Simulation summary

## Mn₄FeRh₅ in P4/mmm
r2SCAN results
volume dependence of the magnetic moment, ∂ln m/∂ln V: 0.30
bulk modulus B: 188 GPa

## BaIr₂O₆ in R3
r2SCAN results
volume dependence of the magnetic moment, ∂ln m/∂ln V: 1.08
bulk modulus B: 89.4 GPa

## Heusler GdCu₂In
r2SCAN results
volume dependence of the magnetic moment, ∂ln m/∂ln V: 0.03
bulk modulus B: 91.2 GPa

## ScHfCoZn in P4mm
r2SCAN results
volume dependence of the magnetic moment, ∂ln m/∂ln V: 0.74
bulk modulus B: 107 GPa

## La₅AlSi₂ in I4/mcm
r2SCAN results
volume dependence of the magnetic moment, ∂ln m/∂ln V: 2.06
bulk modulus B: 42.6 GPa

## perovskite LiEuH₃
r2SCAN results
volume dependence of the magnetic moment, ∂ln m/∂ln V: 0.00
bulk modulus B: 48.6 GPa

## NiPd₂Pt₅ in I4/mmm
r2SCAN results
volume dependence of the magnetic moment, ∂ln m/∂ln V: 1.26
bulk modulus B: 231 GPa

## Sc2ZrAl3 in Imma
r2SCAN results
volume dependence of the magnetic moment, ∂ln m/∂ln V: 1.33
bulk modulus B: 89.8 GPa

## Mn₄N₃ in I4/mmm
r2SCAN results
volume dependence of the magnetic moment, ∂ln m/∂ln V: 0.82
bulk modulus B: 143 GPa

## YMn₆Ge₆ in P6/mmm
r2SCAN results
volume dependence of the magnetic moment, ∂ln m/∂ln V: 1.03
bulk modulus B: 131 GPa